Within rev-vdW-DF2, In2ZrBr6 [R-3] is found to have a cell volume V (hexagonal axes, Z = 3) of 869.2 Å³ and a volume per atom of 32.19 Å³.